crystal, space group, functional, result
Sc2Co3Si5, C2/c, r²SCAN, unit cell volume (Z = 4) 542.0 Å³
RuIr3O8, R-3, r²SCAN, "unit cell volume (hexagonal axes, Z = 3) 350.2 Å³"
CdLiCsTe2, I-4m2, PBEsol, unit cell volume 325.8 Å³; number of atoms in the cell 10
BaMg3Te4, P63/mmc, SevenNet-0 (machine-learned potential), unit cell volume (16 atoms) 487.2 Å³
In3PSb2, Cm, r²SCAN, unit cell volume (Z = 4) 764.2 Å³
Ta2CSi, R-3m, PET-OMAD-S (machine-learned potential), unit cell volume (hexagonal axes) 164.9 Å³; number of atoms in the cell 12
Lu2BaO4, Cmcm, r²SCAN, unit cell volume (Z = 4) 420.0 Å³
SnAg2BeTe4, I-4, HSE06, unit cell volume (Z = 2) 484.4 Å³; volume per atom 30.27 Å³